{"compound": "BiTeI", "space_group": "P-3m1", "method": "vdW-DF-cx", "unit cell volume (6 atoms) [Å³]": 224.3}
{"compound": "Fe1 O4 Ta1", "space_group": "P2/c, no. 13", "method": "PBE", "unit-cell volume [Å³]": 134.2, "number of atoms in the cell": 12}
{"compound": "Fe1 Hf2 Nb1", "space_group": "P3m1, no. 156", "method": "r2SCAN", "unit cell volume (76 atoms) [Å³]": 1385}
{"compound": "Pt1 Te5", "space_group": "P-1, no. 2", "method": "HSE06", "volume of the conventional unit cell (6 atoms) [Å³]": 180.1, "volume per atom [Å³]": 30.02}
{"compound": "CuSe3Br", "space_group": "Pmna", "method": "PBE", "unit cell volume (20 atoms) [Å³]": 560.2}
{"compound": "C1 N2 Ti4", "space_group": "I4/mmm, no. 139", "method": "PET-MAD-S 1.6 (machine-learned potential)", "conventional cell volume (Z = 2) [Å³]": 153.9}
{"compound": "chalcanthite (CuSO4·5H2O)", "method": "PBE+D3", "volume of the unit cell (Z = 2) [Å³]": 363.3, "volume per atom [Å³]": 8.650}
{"compound": "spinel MnIn2O4", "method": "r2SCAN", "volume of the unit cell [Å³]": 737.5, "number of formula units Z": 8}
{"compound": "Cd1 Mg2 Se8 Sn5", "space_group": "Pm, no. 6", "method": "rev-vdW-DF2", "conventional cell volume [Å³]": 443.1, "number of atoms in the cell": 16}
{"compound": "Cs1 Lu7 S11", "space_group": "Cmce, no. 64", "method": "RPBE", "unit-cell volume (Z = 8) [Å³]": 4060}
{"compound": "B8 BaO", "method": "r2SCAN", "unit cell volume [Å³]": 82.09, "number of atoms in the cell": 4}
{"compound": "Sr4Se3S", "space_group": "Pm-3m", "method": "PET-OMat-S+D3(BJ) (machine-learned potential)", "volume of the unit cell [Å³]": 234.5, "number of formula units Z": 1}
{"compound": "Hf1 Mo4 Se9 Te1", "space_group": "P3m1, no. 156", "method": "rVV10", "volume of the unit cell [Å³]": 335.3, "number of atoms in the cell": 15}
{"compound": "Bi1 In2 Ni6 Sb1", "space_group": "Pmm2, no. 25", "method": "r2SCAN", "unit cell volume (Z = 1) [Å³]": 158.2}
{"compound": "hcp La", "method": "PET-OMat-S (machine-learned potential)", "unit cell volume (2 atoms) [Å³]": 75.30}
{"compound": "Cl5 Cs3 I1 Tl1", "space_group": "F-43m, no. 216", "method": "r2SCAN", "unit cell volume [Å³]": 3250, "number of atoms in the cell": 80, "volume per atom [Å³]": 40.63}
{"compound": "N6 Sr1", "space_group": "Fddd, no. 70", "method": "RPBE", "unit cell volume (56 atoms) [Å³]": 935.8}
{"compound": "S2 Ti1", "space_group": "P-3m1, no. 164", "method": "PBE+D3(BJ)", "cell volume (3 atoms) [Å³]": 53.88}
{"compound": "Al1 La1 Nb1 O6 Pb1", "space_group": "P42/mmc, no. 131", "method": "r2SCAN+rVV10", "volume of the unit cell (20 atoms) [Å³]": 241.0}
{"compound": "Fe1 Sn1 Ti1", "space_group": "F-43m, no. 216", "method": "PET-OMat-S (machine-learned potential)", "unit cell volume (Z = 4) [Å³]": 217.2}
{"compound": "Mg2Zn3S4Te", "space_group": "R3m", "method": "PET-OMAD-S (machine-learned potential)", "conventional cell volume (hexagonal axes, 30 atoms) [Å³]": 666.4, "volume per atom [Å³]": 22.21}
{"compound": "Cr1 Mo2 N4 Nb1", "space_group": "P-6m2, no. 187", "method": "PBEsol", "unit cell volume [Å³]": 76.33, "number of atoms in the cell": 8}
{"compound": "Ge3SSe2", "space_group": "C2/c", "method": "PET-OMat-S (machine-learned potential)", "cell volume V (Z = 4) [Å³]": 526.1}
{"compound": "Ba1 Cr5 Se8", "space_group": "C2/m, no. 12", "method": "PBE", "unit-cell volume [Å³]": 590.2, "number of atoms in the cell": 28}